Formula, Space group, Functional, Result
LiMg2ScTe4, Fmm2, DFT-PBEsol, volume of the unit cell 1057 Å³; number of atoms in the cell 32
Rb2SnBrCl3I2, Fmm2, SevenNet-0 (machine-learned potential), conventional cell volume 1368 Å³; number of atoms in the cell 36
Ba2Zr2N5, P4/mmm, DFT (r2SCAN), volume of the unit cell 159.0 Å³; number of atoms in the cell 9
Cs2LiBiCl6, P4/mmm, PET-OMat-S (machine-learned potential), volume of the unit cell 334.8 Å³; number of formula units Z 1
ordered In0.2Ga0.8Sb, R3m, DFT-PBEsol, unit-cell volume (hexagonal axes) 892.6 Å³; number of atoms in the cell 30
t-hafnia, -, DFT-PBE, conventional cell volume (Z = 2) 68.39 Å³; volume per atom 11.40 Å³
WTi3SSe7, P3m1, rVV10, volume of the unit cell 265.0 Å³; number of atoms in the cell 12
Sr2CaS3, P-3m1, SCAN, unit cell volume 155.7 Å³; number of formula units Z 1
ZrIr2Ga, I4/mmm, DFT (LDA), unit cell volume (8 atoms) 121.6 Å³
LaY3Ag2, P4/mmm, MACE-MPA-0 (machine-learned potential), unit cell volume 167.0 Å³; number of atoms in the cell 6
cobalt monosilicide (CoSi), Pnma, DFT (LDA), unit cell volume 88.76 Å³; number of formula units Z 4
ordered Sr1.5Ca0.5RhAgN, Fmmm, MACE-MPA-0 (machine-learned potential), volume of the conventional unit cell (40 atoms) 883.5 Å³; volume per atom 22.09 Å³
AlInSb2, P4/mmm, PET-OMat-S (machine-learned potential), volume of the conventional unit cell 106.0 Å³; number of formula units Z 1
Fe7Pd3, P4/mmm, DFT (r2SCAN), unit-cell volume (20 atoms) 263.2 Å³; volume per atom 13.16 Å³
Sr2Pd, I4/mcm, PET-MAD-S 1.6 (machine-learned potential), volume of the conventional unit cell (Z = 4) 401.5 Å³
RbNbMoO6, P41, DFT (r2SCAN), unit cell volume 571.7 Å³; number of atoms in the cell 36
Cs3Pb3Bi, P-1, DFT (r2SCAN), conventional cell volume 716.2 Å³; number of formula units Z 2
NbSnS4, P-3m1, DFT (LDA), unit cell volume 117.4 Å³; number of formula units Z 1
Cd4ZnTe5, R3m, PET-MAD-S 1.6 (machine-learned potential), unit-cell volume (hexagonal axes) 1015 Å³; number of formula units Z 3
NaAgNpBr6, P-31c, r2SCAN+rVV10, unit cell volume (18 atoms) 546.1 Å³; volume per atom 30.34 Å³
IrPd3, I4/mmm, DFT (r2SCAN), unit cell volume 117.0 Å³; number of formula units Z 2
VMoC2, P4/mmm, DFT-PBE, volume of the conventional unit cell (4 atoms) 39.13 Å³
Ba2Ir3AgSn4, P-4m2, DFT (r2SCAN), unit cell volume (10 atoms) 240.6 Å³; volume per atom 24.06 Å³
ZrSi7C8, Pm, PET-OMAD-S+D3(BJ) (machine-learned potential), unit cell volume 173.4 Å³; number of formula units Z 1